At the DFT-r2SCAN level, TlZnPO4 in P21 shows a Fröhlich polaron constant α of conduction electrons of 4.32, an electron polaron binding energy of 149 meV, an electron polaron mass of 2.0 mₑ, a hole Fröhlich coupling constant of 12.5 and an average LO phonon energy of 32 meV.